Calculated properties

r2SCAN gives Sr2Sb2O5 (space group Pnma, No. 62) an elastic modulus c11 of 61.4 GPa, an elastic modulus c12 of 29.8 GPa, an elastic modulus c13 of 16.4 GPa, an elastic modulus c22 of 141 GPa, an elastic modulus c23 of 43.5 GPa and an elastic modulus c33 of 97.3 GPa.
r²SCAN+U+rVV10 gives V2WBr12 (space group C2/m, No. 12) an elastic modulus c44 of 7.7 GPa, an elastic modulus c55 of 7.8 GPa, an elastic modulus c66 of 12.7 GPa, an elastic modulus c15 of -1.1 GPa, an elastic modulus c25 of 0.8 GPa and an elastic modulus c35 of 0.3 GPa.
r²SCAN+rVV10 gives TiTaTe4 (space group P2/m, No. 10) an elastic modulus c11 of 95.0 GPa, an elastic modulus c12 of 21.9 GPa, an elastic modulus c13 of 13.5 GPa, an elastic modulus c22 of 98.0 GPa, an elastic modulus c23 of 13.6 GPa and an elastic modulus c33 of 37.1 GPa.
r2SCAN gives TiNbZnSn (space group Pmmm, No. 47) an elastic modulus c11 of 173 GPa, an elastic modulus c12 of 124 GPa, an elastic modulus c13 of 96.8 GPa, an elastic modulus c22 of 182 GPa, an elastic modulus c23 of 101 GPa and an elastic modulus c33 of 208 GPa.
r2SCAN predicts that Ni4Al (space group I4/m, No. 87) has an elastic modulus c11 of 295 GPa, an elastic modulus c12 of 138 GPa, an elastic modulus c13 of 169 GPa, an elastic modulus c33 of 266 GPa, an elastic modulus c44 of 130 GPa and an elastic modulus c66 of 95.3 GPa.
r²SCAN+rVV10 gives YScTe2 (space group P-3m1, No. 164) an elastic modulus c11 of 95.1 GPa, an elastic modulus c12 of 36.5 GPa, an elastic modulus c13 of 62.8 GPa, an elastic modulus c33 of 113 GPa, an elastic modulus c44 of 63.9 GPa and an elastic modulus c14 of -3.6 GPa.
r2SCAN gives Na2Sr7Al6F34 (space group C2/m, No. 12) an elastic modulus c44 of 33.0 GPa, an elastic modulus c55 of 37.3 GPa, an elastic modulus c66 of 42.3 GPa, an elastic modulus c15 of 0.8 GPa, an elastic modulus c25 of 2.9 GPa and an elastic modulus c35 of -6.9 GPa.
r2SCAN predicts that PdCu4Zn (space group C2/m, No. 12) has an elastic modulus c46 of 7.3 GPa.
r2SCAN predicts that Mg3Ir2Cu (space group Cmmm) has an elastic modulus c11 of 234 GPa, an elastic modulus c12 of 52.3 GPa, an elastic modulus c13 of 101 GPa, an elastic modulus c22 of 223 GPa, an elastic modulus c23 of 99.1 GPa and an elastic modulus c33 of 193 GPa.
r2SCAN predicts that Ti2V5Mo4 (space group C2/m) has an elastic modulus c44 of 16.4 GPa, an elastic modulus c55 of 48.8 GPa, an elastic modulus c66 of 28.8 GPa, an elastic modulus c15 of -1.6 GPa, an elastic modulus c25 of 5.4 GPa and an elastic modulus c35 of 12.5 GPa.
r2SCAN gives Pd7P2Te (space group I4/mmm) an elastic modulus c11 of 208 GPa, an elastic modulus c12 of 159 GPa, an elastic modulus c13 of 111 GPa, an elastic modulus c33 of 204 GPa, an elastic modulus c44 of 33.3 GPa and an elastic modulus c66 of 12.1 GPa.
r2SCAN predicts that M'-type DyTaO4 has an elastic modulus c46 of -4.5 GPa.
r2SCAN gives LaAgW2O8 (space group P-1) an elastic modulus c11 of 167 GPa, an elastic modulus c12 of 48.9 GPa, an elastic modulus c13 of 97.5 GPa, an elastic modulus c22 of 94.0 GPa, an elastic modulus c23 of 56.3 GPa and an elastic modulus c33 of 207 GPa.
r2SCAN gives Zr2N2Te (space group P-3m1, No. 164) an elastic modulus c11 of 238 GPa, an elastic modulus c12 of 116 GPa, an elastic modulus c13 of 81.9 GPa, an elastic modulus c33 of 230 GPa, an elastic modulus c44 of 80.9 GPa and an elastic modulus c14 of -1.6 GPa.
r2SCAN predicts that orthorhombic CoTe2 (space group Pnnm, No. 58) has an elastic modulus c44 of 40.1 GPa, an elastic modulus c55 of 36.7 GPa and an elastic modulus c66 of 51.4 GPa.
r2SCAN gives Mg6IrCu5 (space group Cmmm, No. 65) an elastic modulus c44 of 68.0 GPa, an elastic modulus c55 of 70.3 GPa and an elastic modulus c66 of 8.6 GPa.
r2SCAN predicts that Ti5FeZn4 (space group P4/mmm, No. 123) has an elastic modulus c11 of 180 GPa, an elastic modulus c12 of 81.9 GPa, an elastic modulus c13 of 110 GPa, an elastic modulus c33 of 129 GPa, an elastic modulus c44 of 98.9 GPa and an elastic modulus c66 of 83.6 GPa.
r2SCAN gives Mo3Ni2N (space group P4132) an elastic modulus c11 of 464 GPa, an elastic modulus c12 of 210 GPa and an elastic modulus c44 of 172 GPa.
r²SCAN+rVV10 gives In3Sn2Bi2 (space group Immm, No. 71) (remark: elastically unstable) an elastic modulus c11 of 64.4 GPa, an elastic modulus c12 of 27.3 GPa, an elastic modulus c13 of 35.4 GPa, an elastic modulus c22 of 52.0 GPa, an elastic modulus c23 of 59.2 GPa and an elastic modulus c33 of 50.9 GPa.
r2SCAN predicts that Y2AuSi2 (space group C2/m, No. 12) has an elastic modulus c44 of 67.1 GPa, an elastic modulus c55 of 49.5 GPa, an elastic modulus c66 of 67.1 GPa, an elastic modulus c15 of -0.4 GPa, an elastic modulus c25 of 12.5 GPa and an elastic modulus c35 of 19.5 GPa.
r²SCAN+rVV10 predicts that La2CoS (space group Cmcm) has an elastic modulus c11 of 115 GPa, an elastic modulus c12 of 32.9 GPa, an elastic modulus c13 of 64.1 GPa, an elastic modulus c22 of 83.0 GPa, an elastic modulus c23 of 29.4 GPa and an elastic modulus c33 of 113 GPa.
r²SCAN+rVV10 gives ScPSe4 (space group P-1, No. 2) an elastic modulus c45 of 1.0 GPa, an elastic modulus c46 of -1.4 GPa and an elastic modulus c56 of 2.3 GPa.
r2SCAN gives Mn4As6S3 (space group R3m) an elastic modulus c11 of 87.0 GPa, an elastic modulus c12 of 39.1 GPa, an elastic modulus c13 of 26.6 GPa, an elastic modulus c33 of 89.5 GPa, an elastic modulus c44 of 29.2 GPa and an elastic modulus c14 of 5.6 GPa.
r2SCAN gives Sc2IrPd (space group P4/mmm, No. 123) an elastic modulus c11 of 241 GPa, an elastic modulus c12 of 104 GPa, an elastic modulus c13 of 106 GPa, an elastic modulus c33 of 234 GPa, an elastic modulus c44 of 59.3 GPa and an elastic modulus c66 of 28.8 GPa.
r2SCAN predicts that RbHIF7 (space group P-1) has an elastic modulus c45 of 0.3 GPa, an elastic modulus c46 of 0.9 GPa and an elastic modulus c56 of -1.1 GPa.
r2SCAN predicts that Ti4CrRh3 (space group P4/mmm, No. 123) has an elastic modulus c11 of 217 GPa, an elastic modulus c12 of 186 GPa, an elastic modulus c13 of 137 GPa, an elastic modulus c33 of 302 GPa, an elastic modulus c44 of 64.5 GPa and an elastic modulus c66 of 74.1 GPa.
r2SCAN predicts that TiFeNi6 (space group P4/mmm, No. 123) has an elastic modulus c11 of 373 GPa, an elastic modulus c12 of 95.5 GPa, an elastic modulus c13 of 168 GPa, an elastic modulus c33 of 302 GPa, an elastic modulus c44 of 140 GPa and an elastic modulus c66 of 67.9 GPa.
r2SCAN predicts that Na2Ho2B2TeO10 (space group P21/c, No. 14) has an elastic modulus c44 of 49.1 GPa, an elastic modulus c55 of 44.4 GPa, an elastic modulus c66 of 49.3 GPa, an elastic modulus c15 of -3.4 GPa, an elastic modulus c25 of 9.0 GPa and an elastic modulus c35 of -35.8 GPa.
r2SCAN predicts that Na5Tb4Si4O16F (space group I-4) has an elastic modulus c16 of -6.0 GPa.
r2SCAN predicts that potassium-intercalated graphite (KC8) has an elastic modulus c44 of 5.7 GPa, an elastic modulus c55 of 4.9 GPa and an elastic modulus c66 of 288 GPa.
r2SCAN predicts that PbO2 (space group C2/m, No. 12) has an elastic modulus c44 of 40.3 GPa, an elastic modulus c55 of 20.4 GPa, an elastic modulus c66 of 46.3 GPa, an elastic modulus c15 of -35.7 GPa, an elastic modulus c25 of -26.5 GPa and an elastic modulus c35 of -23.6 GPa.
r2SCAN predicts that CuAl2Se3S (space group P1, No. 1) has an elastic modulus c11 of 51.5 GPa, an elastic modulus c12 of 27.1 GPa, an elastic modulus c13 of 37.7 GPa, an elastic modulus c22 of 56.4 GPa, an elastic modulus c23 of 37.6 GPa and an elastic modulus c33 of 58.5 GPa.